Calculated properties

r2SCAN run on Ga1 In1 S2 Te1 in Cc, No. 9 (remark: doubtful) finished: harmonic mean of the directional hole effective masses = 1.917 m0
r²SCAN shifted to the HSE06 gap run on wurtzite GaN in P63mc finished: direct optical absorption onset E_onset at 1 μm⁻¹ = 3.22 eV, theoretical optical absorption onset relative to Eg = 0.02 eV, direct optical absorption onset E_onset at 10 μm⁻¹ = 4.20 eV, linear absorption coefficient (direct transitions, 589 nm) = 0.00 per μm, ideal PCE at 0.5 μm absorber thickness (direct transitions only) = 2.7 %
r²SCAN+rVV10 run on Sr3Ag2S4 in R-3m finished: ΔHf = -1.70 eV per atom
r2SCAN run on O7 Pa2 Rb2 Sr1 in I4/mmm, No. 139 finished: unsigned quadrupole coupling constant (QCC) of Sr = 1.37 MHz, highest Sr NQR frequency = 0.228 MHz, electric field gradient Vzz at Pa = -3.34 ×10²¹ V/m², asymmetry parameter of the electric field gradient at Pa = 0.00
PBEsol+DMFT at 600 K with a fixed double counting, paramagnetic run on Ni2 Te3 Tl1 in P-3m1, No. 164 finished: DMFT gap in the paramagnetic phase = 0.0 eV, ratio of the DMFT effective mass to the band mass = 1.20, Sommerfeld coefficient γ per formula unit from DMFT = 4.9 mJ/(mol K²), largest instantaneous local magnetic moment along one axis from DMFT = 1.01 μB, largest PM-state long-lived site magnetic moment along one axis calculated with DMFT = 0.00 μB
r2SCAN run on Am1 H9 Re1 in P63/mmc, No. 194 finished: theoretical minimum direct band gap = 0.31 eV, theoretical SOC-corrected band gap = 0.00 eV
r2SCAN run on Ag1 Fe1 La3 in C2/m, No. 12 finished: La 5d contribution to N(EF) in states per eV per La atom = 0.92, La 4f contribution to N(EF) in states per eV per La atom = 0.096, Fe 3d contribution to N(EF) in states per eV per Fe atom = 0.51, Ag 4d contribution to N(EF) in states per eV per Ag atom = 0.034
r²SCAN + SOC run on Ga3 In1 O6 in P-1, No. 2, electrons finished: thermopower at 600 K for a doping level of 1e+18 cm⁻³ = -405 uV/K, thermopower at 600 K for a doping level of 1e+19 cm⁻³ = -215 uV/K, thermopower at 600 K for a doping level of 1e+20 cm⁻³ = -71 uV/K
TASK run on Na4AuBr2Cl in P2/m finished: harmonic mean of the directional hole effective masses = 1.055 m0
PET-OMAD-S (machine-learned potential) run on C7 Nb2 Ta3 V2 in R3m, No. 160 finished: Hill-averaged shear modulus GH = 162.5 GPa, polycrystalline Young's modulus (Hill) = 411.2 GPa, C11 = 501.4 GPa, C12 = 172.1 GPa, C13 = 208.5 GPa, C33 = 448.6 GPa
Boltzmann equation in PET-OMat, on a structure that the potential relaxed and DFT didn't run on CeThO4 in P4/mmm, temperature: 300 finished: relative coherence contribution to the lattice thermal conductivity at 300 K (BTE, machine-learned potential) = 6.01 %, relative weight of the four-phonon channel in the scattering of phonons that carry heat, from MLIP-based Boltzmann transport at 300 K = 6.4 %, phonon mean free path at 50% cumulative lattice thermal conductivity at 300 K (BTE, machine-learning potential) = 8.2 nm, a-axis lattice thermal conductivity at 300 K (BTE, machine-learned potential) = 8.62 W/m-K, BTE-calculated LTC along the b axis at 300 K using a machine-learning force field (MLFF) = 8.62 W/m-K, κph ∥ c (300 K, BTE, ML potential) = 7.22 W/m-K
r2SCAN run on y-YPS finished: root-mean-square displacement of Y along one axis at 298 K = 0.068 Å, root-mean-square displacement of Si along one axis at 298 K = 0.064 Å, root-mean-square displacement of O along one axis at 298 K = 0.084 Å